Calculated properties

- rhombohedral CuS$_{3}$Sn$_{2}$Te (space group R$\bar{3}$m): r²SCAN+rVV10 electron density-of-states effective mass 2.2 m_0, conduction band effective density of states N$_{c}$ at 300 K 8.3e+19 cm⁻³, spacing of the two lowest CBs 0.00 eV, hole effective mass 1.0 m_0, density-of-states mass m$_{d}$* for holes 5.1 m_0, effective valence band density of states (300 K) 2.9e+20 cm⁻³